First-principles data

MACE-MPA-0 (machine-learned potential) gives MgCdHg2Se4 (Amm2) a unit-cell volume of 478.0 Å³, a number of atoms in the cell of 16 and a volume per atom of 29.88 Å³.
OFR2 predicts that TaNiSi (P-6m2) has a unit-cell volume (Z = 1) of 39.99 Å³.